First-principles data

DFT (r2SCAN) predicts that VMnRh6 (P4/mmm) has a Mn quadrupolar coupling constant CQ (absolute value) of 0.998 MHz and a highest Mn NQR frequency of 0.299 MHz. DFT (r2SCAN) predicts that Zr4RuCu3 (P4/mmm) has a reflectance (λ = 450 nm) of 43 %, a reflectance (λ = 550 nm) of 51 %, a reflectance (λ = 633 nm) of 59 % and a reflectance (λ = 650 nm) of 61 %. DFT (r2SCAN) gives SrCuSb (P4/nmm) (remark: doubtful: differences from other cells or methods may come from unequal k-meshes, smearings or other settings; without LO-TO splitting) a highest Γ-point phonon frequency of 143 cm^-1. DFT (r2SCAN) predicts that Li4CuO3 (Cc) has an energy above the convex hull of 75 meV atom⁻¹, a cohesive energy per atom of 3.98 eV atom⁻¹ and a calculated density of 2.98 g/cm³. DFT (PBEsol) gives AgHg2GaS4 (I-42m) (+2% biaxial strain in the (001) plane) a strain-induced change in total energy of 2.914 meV atom⁻¹ and a mean in-plane stress σ∥ (positive = tensile) of 1.002 GPa. MACE-MPA-0 (machine-learned potential) predicts that LiKO (R3m) has a single-crystal elastic constant C11 of 78.88 GPa, a single-crystal elastic constant C12 of 20.46 GPa, a single-crystal elastic constant C13 of 13.66 GPa, a single-crystal elastic constant C33 of 97.30 GPa and a single-crystal elastic constant C44 of 0.34 GPa. DFT (r2SCAN) predicts that La6Ni3Ag (P21/m) has a La 5d orbital occupancy per atom of 2.3, a La 5d-band center vs. EF (occupied states) of -1.54 eV, a La 4f orbital occupancy per atom of 0.2, a La 4f-band center vs. EF (occupied states) of -1.47 eV, a Ni 3d orbital occupancy per atom of 8.8 and a Ni 3d-band center vs. EF (occupied states) of -2.12 eV. DFT (r2SCAN) gives Fe2Co (C2/m) a Fermi-level DOS projected onto Fe 3d orbitals (per eV per Fe atom) of 0.28 and a Fermi-level DOS projected onto Co 3d orbitals (per eV per Co atom) of 0.25. DFT (r2SCAN) predicts that Fe12Si5 (R32) has a V/N of 11.7 Å3/atom. DFT (r2SCAN) gives Pb7C2 (P2_1/m) a V/N of 26.4 Å3/atom. DFT (PBEsol) gives AuP2 (P2_1/c) an enthalpy of formation of -0.06 eV atom⁻¹. DFT (r2SCAN) gives AgScSnSe3 (Cmcm) an incompressibility of 40 GPa. DFT (r2SCAN) predicts that LaPt4In6 (I-42m) has a CIELAB lightness of 80, an a* (CIELAB colour) of -1, a CIELAB b* of 0.00 and a chroma in the CIE L*a*b* colour space of 1. r2SCAN+rVV10 predicts that CuTa2F12 (P-1) has an elastic stiffness constant C45 of 0.3 GPa, an elastic stiffness constant C46 of 2.8 GPa and an elastic stiffness constant C56 of -4.4 GPa. DFT (r2SCAN) predicts that delafossite YCuO2 (R-3m) has an in-plane electron effective mass m*ab of 0.66 m_0 and an effective mass of electrons along the crystallographic c axis of 0.82 m_0. r2SCAN+SOC predicts that CoN (cobalt mononitride) (F-43m) has a local orbital moment on Co for spin quantisation along the c axis of 0.038 μ_B. r2SCAN+rVV10 shifted to the HSE06 gap predicts that KAl2Br7 (P21/c) has a RI (long-wavelength limit) of 1.73, an electronic part of the relative permittivity (εel) of 3.00, an index of refraction at 589 nm of 1.76, a birefringence in the long-wavelength limit of 0.007, a 589 nm birefringence of 0.007 and a constringence of 36. r2SCAN+rVV10 with HSE06 band edges gives Cmcm Gd3NbO7(100) on Fd-3m La2Zr2O7(110) (remark: 4f levels left out) a VBM of Gd3NbO7 relative to La2Zr2O7 of 0.269 eV and a CBM of Gd3NbO7 relative to La2Zr2O7 of -1.02 eV. hybrid DFT (HSE06) predicts that GeSiO4 (Cmcm) has a computed min. direct gap of 4.66 eV, a computed energy gap including spin-orbit interaction of 4.49 eV, a calculated density of 4.51 g/cm³ and an energy relative to the most stable decomposition products of 182 meV atom⁻¹. MACE-MPA-0 (machine-learned potential) predicts that Mn2FeB2 (P4/mbm) has a V/N of 8.3 Å3/atom. r2SCAN+rVV10 predicts that indium(I) iodide (010) covered by trigonal silica(10-11), lattice match 2 has a d_min (film–substrate) of 2.14 Å. r2SCAN+rVV10 predicts that UHIBr (R3m) has a U 6d orbital occupancy per atom of 2.1, a U 5f orbital occupancy per atom of 3.2, a barycentre of the filled part of the U 5f band referenced to the valence band edge Ev of -0.33 eV, a H 1s orbital occupancy per atom of 1.1, a barycentre of the filled part of the H 1s band referenced to the valence band edge Ev of -4.37 eV and an I 5p orbital occupancy per atom of 5.1. r2SCAN+rVV10 predicts that Na2TlSbS4 (P-42_1c) has a Bader volume averaged over Na sites of 9.6 Å3, a Bader volume averaged over Tl sites of 29.0 Å3, a Bader volume averaged over Sb sites of 18.0 Å3 and a Bader volume averaged over S sites of 32.3 Å3. r2SCAN+rVV10 gives Pnma NiSi(001) on R-3m Ba2PCl(10-14), fit 2 a d_min (film–substrate) of 2.22 Å and an interface dipole potential of 2.17 eV. r2SCAN shifted to the HSE06 gap predicts that TlY3O6 (R-3) has a n(E ⊥ c) at 589 nm of 2.04 and a refractive index nc at 589 nm of 2.02. DFT (r2SCAN) predicts that SrIrZn3 (P4/nmm) has a free-carrier plasma energy without interband screening of 3.86 eV, a minimum unscreened plasma energy over polarizations of 3.43 eV, a lowest bulk plasmon energy of 12.44 eV, a total solar absorptance of an opaque surface of 49 %, a daylight transmittance of a 10 nm film of 23 % and a width of the hyperbolic frequency range of 0.00 eV. DFT (r2SCAN) predicts that Sr2LaZn2 (P4/mbm) has an incompressibility of 29 GPa. r2SCAN+rVV10 gives CdS2O6F2 (cadmium fluorosulfate) (P-3) a cadmium electric field gradient (Vzz) of -0.92 ×10²¹ V/m², an asymmetry parameter η of the Cd EFG tensor of 0.00, a sulfur electric field gradient (Vzz) of 8.11 ×10²¹ V/m², an asymmetry parameter η of the S EFG tensor of 0.00, a S quadrupolar coupling constant CQ (absolute value) of 13.6 MHz and a highest S NQR frequency of 6.80 MHz. a dielectric-dependent hybrid+SOC predicts that a β-Ga2O3/β-Ga1.75In0.25O3 heterostructure on a (010) β-Ga1.75In0.25O3 substrate has a CBM of β-Ga1.75In0.25O3 relative to β-Ga2O3 of -0.180 eV, a computed Eg(β-Ga2O3) of 4.856 eV and a computed Eg(β-Ga1.75In0.25O3) of 4.747 eV. r2SCAN+rVV10 with HSE06 band edges gives cristobalite-like GeSe2 (I-42d) a Fermi-level limit for hole doping measured upward from the top of the valence band of -0.23 eV. r2SCAN+U+SOC predicts that positive charge carriers (holes) in YCoO3 (yttrium cobaltite) (Pnma) (remark: The holes are so heavy that they may hop rather than move in bands, which the calculation assumes) has a thermoelectric power (TEP) at 300 K with doping of 1e+18 per cubic centimetre of 841 μV/K, a thermoelectric power (TEP) at 300 K with doping of 1e+19 per cubic centimetre of 643 μV/K, a thermoelectric power (TEP) at 300 K with doping of 1e+20 per cubic centimetre of 444 μV/K and a thermoelectric power (TEP) at 300 K with doping of 1e+21 per cubic centimetre of 248 μV/K. DFT (r2SCAN) gives Ba2Pt3 (Cmce) a dip position in the reflection spectrum of 620 nm and a R at the reflectance dip of 42 %.